crystal	symmetry	theory	result
IrZrHf	Fmmm	r2SCAN meta-GGA	conventional cell volume (Z = 8) 482.4 Å³
InB3P4	P-4m2	GFN1-xTB (tight binding)	unit cell volume (8 atoms) 120.2 Å³
C14H13F2N3O2S	P-1	r2SCAN+rVV10	volume of the conventional unit cell (Z = 2) 662.9 Å³
InGa2N3	C2/m	DFT-LDA	unit cell volume 249.9 Å³; number of formula units Z 4
Hf2SrBaO6	Imm2	r2SCAN+rVV10	unit-cell volume 280.4 Å³; number of formula units Z 2
Ba7Sr8TaO32	P1	r2SCAN meta-GGA	conventional cell volume (Z = 1) 761.8 Å³
ZnLi2SiS4	I-4	PET-MAD-S 1.6 (machine-learned potential)	volume of the conventional unit cell 309.6 Å³; number of formula units Z 2
orthorhombic silver indium sulfide	-	r2SCAN meta-GGA	unit cell volume (Z = 4) 394.4 Å³
MnNaCs2Br6	I4/mmm	r2SCAN+U+rVV10	cell volume V 639.6 Å³; number of formula units Z 2; volume per atom 31.98 Å³
TiSnO4	I41/amd	BLYP	conventional cell volume (24 atoms) 313.8 Å³; volume per atom 13.08 Å³
CuIrTi4	P4/mmm	r2SCAN+SOC	volume of the unit cell (Z = 1) 92.03 Å³
In2HgTe4	R-3m	optB86b-vdW	conventional cell volume (hexagonal axes) 745.5 Å³; number of formula units Z 3
W5NbTa4	P4/mmm	r2SCAN meta-GGA	conventional cell volume (10 atoms) 167.8 Å³
iridium ditelluride	Pnnm	DFT (PBE)	conventional cell volume (6 atoms) 151.9 Å³
PtRh2Zr	P4/mmm	r2SCAN meta-GGA	unit-cell volume 61.88 Å³; number of formula units Z 1
LaCaSbTe	R3m	r2SCAN meta-GGA	unit cell volume (hexagonal axes, 12 atoms) 412.3 Å³